Q: What does r2SCAN give for Y3IrAg [Fmmm]?
A: The interband part of Im ε(ω) at a photon energy of 3 eV is 9.3 and the interband part of Im ε(ω) at a photon energy of 5 eV is 8.0.